Simulation summary

When BiMg2GaS5 (P3m1) is calculated with DFT-r2SCAN, the unit-cell volume is 195.4 Å³, the number of formula units Z is 1 and the volume per atom is 21.71 Å³.
We ran DFT (LDA) on Sn2SeS3 (P1, triclinic) and found that its unit cell volume is 156.4 Å³, its number of formula units Z is 1 and its volume per atom is 26.06 Å³.
When Ti3Pd4 (R-3, rhombohedral) is calculated with DFT-r2SCAN, the cell volume V (hexagonal axes) is 652.7 Å³ and the number of atoms in the cell is 42.
When MgMn2Pd3 (P4/mmm, tetragonal) is calculated with DFT-r2SCAN, the unit cell volume is 90.66 Å³, the number of formula units Z is 1 and the volume per atom is 15.11 Å³.
We ran r2SCAN+SOC on RbTlPdF3Br (Pm, monoclinic) and found that its cell volume (Z = 1) is 156.4 Å³.
When CaMg7SeSTe6 (Pm, monoclinic) is calculated with DFT-r2SCAN, the unit cell volume (16 atoms) is 516.3 Å³.
When LaNiB (C2/m, monoclinic) is calculated with DFT-r2SCAN, the volume of the conventional unit cell (12 atoms) is 187.3 Å³.
We ran DFT-PBEsol on lead manganese tungstate (Pb2MnWO6) (C2/m, monoclinic) and found that its cell volume V is 258.9 Å³ and its number of formula units Z is 2.
We ran WC on ordered NaIn0.5Al0.5Te2 (I-4, tetragonal) and found that its cell volume V (16 atoms) is 564.8 Å³ and its volume per atom is 35.30 Å³.
When Sc3Pb (P63/mmc) is calculated with DFT-HSE06, the unit cell volume is 189.2 Å³ and the number of atoms in the cell is 8.
When titanium orthosilicate (TiSiO4) (Pnc2, orthorhombic) is calculated with DFT-r2SCAN, the unit cell volume (Z = 2) is 106.4 Å³.
We ran MACE-MPA-0 (machine-learned potential) on Ge3S2Se (P-3m1, trigonal) and found that its unit cell volume is 126.4 Å³ and its number of formula units Z is 1.
We ran DFT-r2SCAN on Ta2Nb5 (I4/mmm, tetragonal) and found that its unit-cell volume (Z = 2) is 252.0 Å³.
When Ba2Mg4PbSn3 (P-4m2, tetragonal) is calculated with PET-OMat-S (machine-learned potential), the volume of the unit cell (Z = 1) is 301.8 Å³.
We ran DFT-PBEsol on LuNiZnGe2 (I-4m2) and found that its unit cell volume (10 atoms) is 159.5 Å³.
When Co2PdCl6 (P-3m1, trigonal) is calculated with r2SCAN+U, the unit cell volume (9 atoms) is 203.5 Å³.